r2SCAN+U predicts that ScCrF6 in Fm-3m, #225 has a hull distance of 7 meV/atom and a volumetric mass density of 2.92 g/cm3.
r²SCAN predicts that lithium beryllium silicate (Li2BeSiO4) in Pc, #7 (at a temperature of 600 K) has a lattice contribution to the thermal conductivity along a within one grain of size 100 nm of 8.8 W/m-K, a lattice thermal conductivity κL of an individual 100 nm crystallite along the b axis of 7.9 W/m-K and a lattice thermal conductivity along the c axis within a single 100 nm grain of 8.8 W/m-K.
r²SCAN gives ordered LaPtSb0.5P0.5 in P3m1, #156 an average Bader volume of La of 21.3 Å³, an average Bader volume of Pt of 25.6 Å³, an average Bader volume of Sb of 25.5 Å³ and an average Bader volume of P of 21.9 Å³.
r2SCAN+rVV10 shifted to the HSE06 gap gives KH2SCl in Pmma, #51 a threshold energy for direct absorption of 1 per micrometer of 6.08 eV, a calculated absorption onset energy minus bandgap of 0.41 eV, a threshold energy for direct absorption of 10 per micrometer of 6.75 eV, a direct absorption coefficient at 589 nm of 0.00 per μm and a η_max of an ideal 0.5 μm thick solar cell (direct transitions only) of 0.0 %.
r²SCAN predicts that UVN2 in Pnma, #62 has a bulk modulus B of 217 GPa.
r²SCAN predicts that K2CoAgH6 in P-3m1, #164 has a hull distance of 13 meV/atom, a cohesion energy of 2.54 eV atom⁻¹ and a volumetric mass density of 3.01 g/cm3.
RPA@r2SCAN gives Nb6IrPt in Pm-3, #200 an enthalpy of formation of -0.44 eV atom⁻¹.
r²SCAN predicts that La3NiRh8 in R-3m, #166 has an EFG tensor eigenvalue Vzz for Ni of -2.32 ×10²¹ V/m², an EFG asymmetry (Ni) of 0.09, a magnitude of e²qQ/h at the Ni site of 9.07 MHz and a highest-frequency Ni NQR line of 4.54 MHz.
LDA gives K2NiF4-type Rb2MgF4 in I4/mmm a V/N of 15.2 Å³/atom.
r²SCAN predicts that NaMnAs in P4/nmm, #129 has an effective mass of electrons of 1.40 m0.
r²SCAN gives GdYbAgS3 in C2/m a Gd-site μ_spin magnitude (incl. SOC) of 6.95 μ_B.
r2SCAN+rVV10 predicts that ordered CuIn0.5Al0.5Te2 in I-42m, #121 (at a temperature of 300 K) has a cubic force at classical thermal amplitudes (% of harmonic) of 21, a % of heat-carrying phonon scattering from 4ph processes of 17 and a coherence contribution to lattice thermal conductivity in percent of 1.